Simulation summary

formula, symmetry, functional, hull distance [meV/atom], D_calc [g/cm3], E_form (SOC) [eV atom⁻¹]
SnCdCuO4, Imma, r2SCAN+U, 21, 6.67, -1.445